DFT results

- FrCeAgTe₃ [P2₁/m]: r2SCAN+rVV10 Ag 4d PDOS per atom integrated over occupied states 9.9, occupied Ag 4d band centre relative to the VBM -4.02 eV, Ce 5d PDOS per atom integrated over occupied states 2.2, Ce 4f PDOS per atom integrated over occupied states 1.1, occupied Ce 4f band centre relative to the VBM -0.99 eV, Te 5s PDOS per atom integrated over occupied states 1.7
- Sc₆SnAs₃P₂ [C2/m]: r²SCAN volume-normalised absorption cross-section of a small spherical particle in water over 400–700 nm 14 μm²/μm³, volume-normalised absorption cross-section of a small spherical particle in water over 700–1350 nm 6.6 μm²/μm³
- BiSbF8 [P21/m], holes: r2SCAN + spin-orbit coupling (remark: The holes are so heavy that they may hop rather than move in bands, which the calculation assumes) S (600 K, doping 1e+18 cm⁻³) 781 uV/K, S (600 K, doping 1e+19 cm⁻³) 583 uV/K, S (600 K, doping 1e+20 cm⁻³) 384 uV/K, S (600 K, doping 1e+21 cm⁻³) 186 uV/K
- Co₆Ge₂P [P6̄2m]: r²SCAN ρ × λ (worst axis) 56.7 ×10⁻¹⁶ Ω m², spin polarization of the current 65 %